Simulation summary

We ran r2SCAN on B5 K2 O12 Sr1 V1 in #4 and found that its gap slope with pressure is 22.5 meV/GPa, its calculated gap slope with log volume is -1.06 eV, its calculated least direct gap slope with log volume is -0.99 eV and its hydrostatic bulk modulus is 47.0 GPa.
We ran r2SCAN on cadmium pyroniobate in #46 and found that its gap slope with pressure is 10.9 meV/GPa, its calculated gap slope with log volume is -1.56 eV and its hydrostatic bulk modulus is 143 GPa.
We ran r2SCAN on Eu2(CO3)3 in C2 and found that its gap slope with pressure is 31.9 meV/GPa, its calculated gap slope with log volume is -1.75 eV, its calculated least direct gap slope with log volume is -1.71 eV, its log moment slope with log volume is 0.16 and its hydrostatic bulk modulus is 54.7 GPa.
When AgV(SO4)2 in C2/m is calculated with r2SCAN+U, the gap slope with pressure is -4.0 meV/GPa, the calculated gap slope with log volume is 0.13 eV, the calculated least direct gap slope with log volume is 0.13 eV, the log moment slope with log volume is 0.04 and the hydrostatic bulk modulus is 31.3 GPa.